First-principles data

Task: estimate the BLYP result for TiNiSb (titanium nickel antimonide) in F-43m.
Answer: spin moment of Ti 0.00 μB

Q: What does r2SCAN meta-GGA give for Hf₄Ru₂NiGa intermetallic in R-3m?
A: The density is 12.79 g/cm³, the mean distance to the nearest neighbour is 2.742 Å, the lattice constant a is 4.573 Å and the mean distance from the Hf site to its 14 nearest neighbours is 2.990 Å.